[r2SCAN+rVV10] CaCo2O4 (calcium cobalt oxide) (Cmcm): unit cell volume = 261.7 Å³, number of formula units Z = 4